* Ga3Dy (space group R-3m): r²SCAN elastic constant (C11) 132 GPa, elastic constant (C12) 42.7 GPa, elastic constant (C13) 49.8 GPa, elastic constant (C33) 154 GPa, elastic constant (C44) 56.5 GPa, elastic constant (C14) 2.9 GPa
* HgRb6Se4 (space group P6_3mc): r²SCAN+rVV10 elastic constant (C11) 36.1 GPa, elastic constant (C12) 16.7 GPa, elastic constant (C13) 14.9 GPa, elastic constant (C33) 20.1 GPa, elastic constant (C44) 9.4 GPa
* CuAgO2 (space group Pmmm): r²SCAN elastic constant (C55) 6.9 GPa
* Ni4Ti3Mg (space group R-3m): r²SCAN elastic constant (C11) 235 GPa, elastic constant (C12) 120 GPa, elastic constant (C13) 98.7 GPa, elastic constant (C33) 198 GPa, elastic constant (C44) 58.3 GPa